Calculated properties

* C18H14F6N2 (P21/c): r²SCAN+rVV10 occupation n_2p per C atom 2.6, C 2p-band center vs. VBM (occupied states) -5.01 eV, occupation n_1s per H atom 0.7, H 1s-band center vs. VBM (occupied states) -5.30 eV, occupation n_2p per N atom 3.5, N 2p-band center vs. VBM (occupied states) -3.64 eV
* Nb4NiBi2 (I4/mcm): r2SCAN occupation n_4d per Nb atom 4.3, occupied Nb 4d band center relative to the Fermi level -2.16 eV, occupation n_3d per Ni atom 8.7, occupied Ni 3d band center relative to the Fermi level -2.80 eV, occupation n_6s per Bi atom 1.6, occupied Bi 6s band center relative to the Fermi level -11.60 eV
* Y(SH)2Cl (P2_1/m): r²SCAN+rVV10 occupation n_4d per Y atom 1.7, occupation n_1s per H atom 0.5, H 1s-band center vs. VBM (occupied states) -5.00 eV, occupation n_3p per S atom 4.6, S 3p-band center vs. VBM (occupied states) -2.61 eV, occupation n_3p per Cl atom 5.5
* CuPdP2O7 (C2/c): r²SCAN+U occupation n_3d per Cu atom 9.2, Cu 3d-band center vs. VBM (occupied states) -4.07 eV, occupation n_4d per Pd atom 8.6, Pd 4d-band center vs. VBM (occupied states) -1.36 eV, occupation n_3p per P atom 1.1, P 3p-band center vs. VBM (occupied states) -6.60 eV
* Zr2TaGe2 (P4/mbm): r2SCAN occupation n_4p per Ge atom 3.0, occupied Ge 4p band center relative to the Fermi level -3.30 eV
* BiSnSe3 (P2_1/m): r²SCAN+rVV10 occupation n_6s per Bi atom 2.0, occupied Bi 6s band center relative to the Fermi level -11.00 eV, occupation n_6p per Bi atom 2.3, occupation n_5s per Sn atom 1.6, occupied Sn 5s band center relative to the Fermi level -6.68 eV, occupation n_5p per Sn atom 1.9
* La2Cu3GaSn4 (P-4m2): r2SCAN occupation n_4s per Ga atom 1.1, occupied Ga 4s band center relative to the Fermi level -7.24 eV, occupation n_4p per Ga atom 2.2, occupied Ga 4p band center relative to the Fermi level -4.21 eV, occupation n_5s per Sn atom 1.4, occupied Sn 5s band center relative to the Fermi level -7.88 eV
* PtAuBi6 (R-3): r²SCAN+rVV10 occupation n_5d per Pt atom 9.0, occupied Pt 5d band center relative to the Fermi level -3.55 eV, occupation n_5d per Au atom 9.6, occupied Au 5d band center relative to the Fermi level -4.95 eV, occupation n_6s per Bi atom 1.9, occupied Bi 6s band center relative to the Fermi level -10.91 eV